Computed values

formula	space group	system	method	result
tetragonal AgGaS2	-	silver 3d core state, reference: silver, in space group 225	DFT-r2SCAN	binding energy from the valence band top 367.26 eV; binding energy shift -1.04 eV; initial state part of the shift -2.02 eV; screening part of the shift 0.97 eV
Zn4B6O12S	I-43m, No. 217	boron 1s core state, reference: ZrB2, in space group 191	DFT-r2SCAN	binding energy from the valence band top 189.76 eV; binding energy shift 1.86 eV; initial state part of the shift -1.01 eV; screening part of the shift 2.87 eV
skippenite (Bi2TeSe2)	R-3m	Se 3d core level, reference: 2H-NbSe2, in space group 194	DFT-r2SCAN	binding energy from the valence band top 53.05 eV; binding energy shift -0.05 eV; initial state part of the shift 0.03 eV; screening part of the shift -0.08 eV
BaZr4(PO4)6	R-3, No. 148	oxygen 1s core state	DFT-HSE06	binding energy from the valence band top 527.45 eV
In8As7P	F-43m	P 2p3/2 core level	DFT-HSE06	binding energy from the valence band top 128.01 eV
w-InN	-	nitrogen 1s core state, reference: TiN, in space group 225	DFT-r2SCAN	binding energy from the valence band top 395.02 eV; binding energy shift -2.15 eV; initial state part of the shift -2.11 eV; screening part of the shift -0.04 eV
gallium vanadium oxide GaVO4	Cmcm, No. 63	vanadium 2p3/2 core state	DFT-HSE06	binding energy from the valence band top 513.97 eV
tetragonal perovskite BaTiO3	-	barium 3d5/2 core state	DFT-HSE06	binding energy from the valence band top 772.60 eV
ScAlO3 perovskite	Pnma, No. 62	oxygen 1s core state, reference: IrO2, in space group 136	DFT-r2SCAN	binding energy from the valence band top 528.17 eV; binding energy shift -1.83 eV; initial state part of the shift -3.88 eV; screening part of the shift 2.05 eV
tetragonal TlInTe2	-	tellurium 3d core state, reference: NiTe2, in space group 164	DFT-r2SCAN	binding energy from the valence band top 572.14 eV; binding energy shift -0.48 eV; initial state part of the shift -1.18 eV; screening part of the shift 0.70 eV
SrV2O6	Pnma	V 2p core level, reference: vanadium, in space group 229	DFT-r2SCAN	binding energy from the valence band top 514.37 eV; binding energy shift 2.27 eV; initial state part of the shift 0.39 eV; screening part of the shift 1.88 eV
barium yttrium manganese oxide Ba5Y8Mn4O21	I4/m, No. 87	oxygen 1s core state	DFT-HSE06	binding energy from the valence band top 527.84 eV
RbTmO2	R-3m	Rb 3d5/2 core level	DFT-HSE06	binding energy from the valence band top 107.13 eV
GeSi3O8	P3221, No. 154	silicon 2p core state, reference: silicon, in space group 227	DFT-r2SCAN	binding energy from the valence band top 99.74 eV; binding energy shift 0.95 eV; initial state part of the shift -1.66 eV; screening part of the shift 2.61 eV
NiMnF6	R-3	Mn 2p3/2 core level	DFT-HSE06	binding energy from the valence band top 640.27 eV
strontium indium oxide SrIn2O4	Pnma, No. 62	oxygen 1s core state	DFT-HSE06	binding energy from the valence band top 526.26 eV
strontium nickel oxide SrNiO3	P63mc, No. 186	oxygen 1s core state, reference: IrO2, in space group 136	DFT-r2SCAN	binding energy from the valence band top 528.02 eV; binding energy shift -1.98 eV; initial state part of the shift -2.61 eV; screening part of the shift 0.63 eV
Si(CN2)2	Pn-3m	C 1s core level, reference: graphite, in space group 194	DFT-r2SCAN	binding energy from the valence band top 286.45 eV; binding energy shift 2.05 eV; initial state part of the shift 0.12 eV; screening part of the shift 1.93 eV
triclinic CuWO4	P-1, No. 2	oxygen 1s core state	DFT-HSE06	binding energy from the valence band top 526.94 eV
Ag2GeO3	P212121	Ge 3d core level, reference: germanium, in space group 227	DFT-r2SCAN	binding energy from the valence band top 29.68 eV; binding energy shift 0.32 eV; initial state part of the shift -0.43 eV; screening part of the shift 0.75 eV
calcium vanadium oxide Ca2V2O7	P-1, No. 2	calcium 2p3/2 core state	DFT-HSE06	binding energy from the valence band top 342.66 eV
Cu2ZnSiS4	Pmn21, No. 31	zinc 2p core state, reference: zinc, in space group 194	DFT-r2SCAN	binding energy from the valence band top 1022.18 eV; binding energy shift 0.38 eV; initial state part of the shift -0.71 eV; screening part of the shift 1.09 eV
1T-ZrSe2	-	zirconium 3d5/2 core state	DFT-HSE06	binding energy from the valence band top 179.45 eV
copper oxide Cu2O	Cmcm, No. 63	oxygen 1s core state	DFT-HSE06	binding energy from the valence band top 529.39 eV
GeTe	Pnma, No. 62	tellurium 3d core state, reference: NiTe2, in space group 164	DFT-r2SCAN	binding energy from the valence band top 572.74 eV; binding energy shift 0.12 eV; initial state part of the shift -0.44 eV; screening part of the shift 0.56 eV
BaSeS2	P-421m	Ba 3d5/2 core level	DFT-HSE06	binding energy from the valence band top 774.95 eV
Ir2S3	Pbcn	Ir 4f core level, reference: iridium, in space group 225	DFT-r2SCAN	binding energy from the valence band top 60.85 eV; binding energy shift 0.05 eV; initial state part of the shift -0.65 eV; screening part of the shift 0.71 eV
Ge3Sb2O9	P63/m	Ge 3d core level, reference: germanium, in space group 227	DFT-r2SCAN	binding energy from the valence band top 29.50 eV; binding energy shift 0.14 eV; initial state part of the shift -0.98 eV; screening part of the shift 1.13 eV
α-Bi2O2(SeO3)	-	bismuth 4f7/2 core state	DFT-HSE06	binding energy from the valence band top 155.39 eV
wolframite-type NiMoO4	-	molybdenum 3d5/2 core state	DFT-HSE06	binding energy from the valence band top 228.83 eV
cesium chromium chloride CsCrCl3	C2/c, No. 15	chlorine 2p3/2 core state	DFT-HSE06	binding energy from the valence band top 197.62 eV
lead zirconium titanium oxide Pb4Zr3TiO12	I4mm, No. 107	titanium 2p3/2 core state	DFT-HSE06	binding energy from the valence band top 455.70 eV